{"compound": "HgCd2S3", "space_group": "Cc", "system": "mobile electrons", "method": "HSE06 + spin-orbit coupling", "thermoelectric power at 900 K and a carrier density of 1e+18 cm⁻³ [μV K⁻¹]": -392, "thermoelectric power at 900 K and a carrier density of 1e+19 cm⁻³ [μV K⁻¹]": -205, "thermoelectric power at 900 K and a carrier density of 1e+20 cm⁻³ [μV K⁻¹]": -72}
{"compound": "YHIBr", "space_group": "R3m", "method": "r2SCAN+rVV10", "EFG Vzz (Y) [×10²¹ V/m²]": 3.83, "ηQ(Y)": 0.00, "EFG Vzz (H) [×10²¹ V/m²]": -0.43, "ηQ(H)": 0.00, "H NQCC (absolute value) [MHz]": 0.030, "maximum hydrogen nuclear quadrupole resonance (NQR) frequency [MHz]": 0.022}
{"compound": "NiAu2Zn4", "space_group": "I4/mmm", "method": "r2SCAN", "ρλ figure of merit along the worst transport axis [×10⁻¹⁶ Ω m²]": 9.21}
{"compound": "Zr3Zn3N", "space_group": "Fd-3m", "system": "Cd substituting for Zr, 1 in 12", "method": "r2SCAN+SOC", "density of states within about 0.4 eV of the Fermi energy [states/eV per atom]": 0.539}